Rb₂BiNpSe₄ (P2/m, #10) / HSE06 hybrid DFT / computed least direct gap: 1.93 eV
MgIn₂Te₄ (P4̄2m, #111) / r2SCAN+rVV10 / computed least direct gap: 1.26 eV / computed band gap with spin-orbit coupling: 1.02 eV
Rb₃Np₂O₅F₂ (I4/mmm, #139) / r2SCAN meta-GGA / computed least direct gap: 0.83 eV
CuSbTe (C2/m, #12) / HSE06 hybrid DFT / computed least direct gap: 0.46 eV / computed band gap with spin-orbit coupling: 0.00 eV
patronite VS₄ (C2/c, #15) / HSE06 hybrid DFT / computed least direct gap: 2.63 eV [experimental value: band gap 1.0 eV (approximate)]
KYO2 (R-3m) / HSE06 hybrid DFT / computed least direct gap: 5.81 eV / computed band gap with spin-orbit coupling: 5.60 eV
C18H28Cl4N4O10S2Zn (P-1) / HSE06 hybrid DFT / computed least direct gap: 4.42 eV / computed band gap with spin-orbit coupling: 4.42 eV
cubic Sr₂NiMoO₆ / GW (G0W0 from r2SCAN) / computed least direct gap: 2.60 eV / quasiparticle weight at valence top: 0.64 / quasiparticle weight at conduction bottom: 0.74